{"formula": "Cu2Ba2Se3", "sg": "P42_12, No. 90", "xc": "PET-MAD, harmonic, at constant volume, on a structure that the potential relaxed and DFT didn't", "harmonic phonon heat capacity at 298 K calculated with a machine-learned potential [J/(mol K)]": 168.7}
{"formula": "YTb5N4", "sg": "P-3m1, No. 164", "case": "element: Y", "xc": "PBEsol, harmonic, at constant volume", "constant-volume heat capacity at 298 K (PBEsol, harmonic approximation) [J/(mol K)]": 218}
{"formula": "Ga3Ni8TiMg3Ge", "sg": "Pm-3m, No. 221", "xc": "a learned potential, quasi-harmonic to first order, at constant pressure, on a structure that the potential relaxed and DFT didn't", "C_p at 300 K (MLIP) [J/(mol K)]": 381}
{"formula": "AlZn3La2", "sg": "Imm2, No. 44", "xc": "r2SCAN", "energy above hull (E_hull) [meV atom⁻¹]": 57, "cohesive energy E_c [eV atom⁻¹]": 3.03, "N(E_F) [per eV per atom]": 0.82, "bare electronic specific heat coefficient γ [mJ/(mol K²)]": 11.58, "density ρ [g/cm^3]": 5.73}
{"formula": "Am2BrF4", "sg": "R-3m, No. 166", "xc": "r2SCAN", "energy above hull (E_hull) [meV atom⁻¹]": 0.0, "cohesive energy E_c [eV atom⁻¹]": 5.00, "N(E_F) [per eV per atom]": 1.13, "bare electronic specific heat coefficient γ [mJ/(mol K²)]": 18.69, "density ρ [g/cm^3]": 8.81, "energy of formation including the spin-orbit interaction [eV atom⁻¹]": -3.645}
{"formula": "Ga12FeU4", "sg": "Im-3m, No. 229", "xc": "r2SCAN", "vibrational entropy S_vib at T = 50 K [J/(mol K)]": 66, "vibrational entropy S_vib at T = 100 K [J/(mol K)]": 226, "vibrational entropy S_vib at T = 200 K [J/(mol K)]": 471, "vibrational entropy S_vib at T = 298 K [J/(mol K)]": 631, "vibrational entropy S_vib at T = 600 K [J/(mol K)]": 920, "vibrational entropy S_vib at T = 1000 K [J/(mol K)]": 1136}
{"formula": "Ni3V2(001) surface", "sg": "Cmcm, No. 63", "case": "8.2 Å thin film", "xc": "PBEsol+DMFT", "γ [mJ/(mol K²)]": 29.035}
{"formula": "V2Fe", "sg": "P-3m1", "xc": "r2SCAN", "energy above hull (E_hull) [meV atom⁻¹]": 24, "cohesive energy E_c [eV atom⁻¹]": 4.74, "N(E_F) [per eV per atom]": 0.68, "bare electronic specific heat coefficient γ [mJ/(mol K²)]": 4.83, "density ρ [g/cm^3]": 6.85}
{"formula": "Pd2NiSr2", "sg": "Immm, No. 71", "xc": "r2SCAN", "energy above hull (E_hull) [meV atom⁻¹]": 87, "cohesive energy E_c [eV atom⁻¹]": 3.69, "N(E_F) [per eV per atom]": 0.43, "bare electronic specific heat coefficient γ [mJ/(mol K²)]": 5.10, "density ρ [g/cm^3]": 6.59}
{"formula": "VW3", "sg": "Immm", "xc": "PBEsol+DMFT", "γ [mJ/(mol K²)]": 4.108}
{"formula": "Y5As4Te", "sg": "C2/m, No. 12", "xc": "r2SCAN+rVV10", "energy above hull (E_hull) [meV atom⁻¹]": 3, "cohesive energy E_c [eV atom⁻¹]": 5.47, "N(E_F) [per eV per atom]": 0.20, "bare electronic specific heat coefficient γ [mJ/(mol K²)]": 4.6, "density ρ [g/cm^3]": 5.73, "energy of formation including the spin-orbit interaction [eV atom⁻¹]": -1.820}
{"formula": "Al4Ni15Sb", "sg": "P4/mmm, No. 123", "xc": "r2SCAN", "energy above hull (E_hull) [meV atom⁻¹]": 7, "cohesive energy E_c [eV atom⁻¹]": 4.69, "N(E_F) [per eV per atom]": 0.53, "bare electronic specific heat coefficient γ [mJ/(mol K²)]": 24.8, "density ρ [g/cm^3]": 8.17, "energy of formation including the spin-orbit interaction [eV atom⁻¹]": -0.357}
{"formula": "Cr3N2", "sg": "C2/m, No. 12", "xc": "r2SCAN", "energy above hull (E_hull) [meV atom⁻¹]": 265, "cohesive energy E_c [eV atom⁻¹]": 4.43, "N(E_F) [per eV per atom]": 0.40, "bare electronic specific heat coefficient γ [mJ/(mol K²)]": 4.65, "density ρ [g/cm^3]": 6.31}
{"formula": "Sc4RuIr2", "sg": "R-3m", "xc": "r2SCAN", "energy above hull (E_hull) [meV atom⁻¹]": 40, "cohesive energy E_c [eV atom⁻¹]": 6.08, "N(E_F) [per eV per atom]": 0.49, "bare electronic specific heat coefficient γ [mJ/(mol K²)]": 8.05, "density ρ [g/cm^3]": 8.52, "energy of formation including the spin-orbit interaction [eV atom⁻¹]": -0.834}
{"formula": "Sn2Rh2Ba", "sg": "I4/mmm, No. 139", "xc": "PBEsol+DMFT", "γ [mJ/(mol K²)]": 4.750}
{"formula": "Rh3GdB", "sg": "Pm-3m, No. 221", "xc": "r2SCAN", "energy above hull (E_hull) [meV atom⁻¹]": 0.0, "cohesive energy E_c [eV atom⁻¹]": 6.10, "N(E_F) [per eV per atom]": 0.44, "bare electronic specific heat coefficient γ [mJ/(mol K²)]": 5.20, "density ρ [g/cm^3]": 10.74}